Computed values

r2SCAN run on Sc2CoCuC (P4/mmm) finished: volume of the conventional unit cell (Z = 1) = 73.20 Å³